Simulation summary

compound  symmetry  system  method  remark  result
HfNi2Al5  No. 139  -  r2SCAN meta-GGA  -  N(EF) 0.28 per eV per atom
Ba2Ag6ZnGa  No. 166  -  r2SCAN meta-GGA  -  Ag–Ga nearest-neighbor distance 2.55 Å; Ag–Zn nearest-neighbor distance 2.62 Å; Ba–Ag nearest-neighbor distance 3.49 Å
RbTl2AsBr6  No. 148  -  r²SCAN+rVV10  -  Rb-site Vzz 3.48 ×10²¹ V/m²; η of the EFG at Rb 0.00; abs(CQ) for Rb 11.2 MHz; highest ν_NQR(Rb) 5.61 MHz; Tl-site Vzz 1.17 ×10²¹ V/m²; η of the EFG at Tl 0.00
W2TiS5Te  No. 8  (001)-plane biaxial strain: +1%  HSE06+D3  -  lattice parameter along the a axis 16.22 Å; b-axis length 3.279 Å; unit-cell parameter c 7.430 Å; theoretical density 6.472 g/cm³; mean NN distance 2.418 Å; smallest first-neighbour distance of tellurium 2.718 Å
GeNb2O6  No. 9  -  r2SCAN meta-GGA  -  C11 195 GPa; C12 79.2 GPa; C13 57.4 GPa; C22 199 GPa; C23 83.4 GPa; C33 188 GPa
La2YBiSb  No. 26  -  vdW-DF3-opt1  -  electronic density of states near the Fermi level (within about 0.2 eV) 1.137 states/eV per atom
Nb2Fe3Ru  No. 194  -  r2SCAN meta-GGA  -  N(EF) 0.97 per eV per atom
RhPdCu  Pmmn  -  HSE06 hybrid DFT  -  calculated band gap 0.0 eV
La4Pt3Ag  No. 25  -  r2SCAN meta-GGA  -  mean atomic volume 26 Å³/atom
tantalum niobium zirconium gallium oxide glass (Nb/(Ta+Nb+Zr+Ga) = 0.22, Zr/(Ta+Nb+Zr+Ga) = 0.1, Ga/(Ta+Nb+Zr+Ga) = 0.09)  -  -  r²SCAN with HSE06's shift  a learned potential made the glass  calculated Tauc-plot optical bandgap 4.564 eV; n at 633 nm 2.071
Nb12PdGa3  No. 47  -  r2SCAN meta-GGA  -  Nb 4d orbital occupancy per atom 4.2; mean energy of the filled niobium 4d states measured from the Fermi level -1.99 eV; Pd 4d orbital occupancy per atom 9.0; mean energy of the filled palladium 4d states measured from the Fermi level -4.24 eV; Ga 4s orbital occupancy per atom 1.0; mean energy of the filled gallium 4s states measured from the Fermi level -7.12 eV
CaAcAgTe3  No. 11  -  r²SCAN+rVV10  -  Ag–Te nearest-neighbor distance 2.86 Å; Ca–Te nearest-neighbor distance 3.13 Å; Ac–Te nearest-neighbor distance 3.32 Å